Calculations on SnCaI4 in P2/m, no. 10 with r2SCAN+rVV10 yield a hole effective mass at 18° from the normal to the ab plane of 0.57 m0, a b-axis hole effective mass of 2.0 m0 and a hole band mass in a direction inclined at 18° to [100] of 3.0 m0.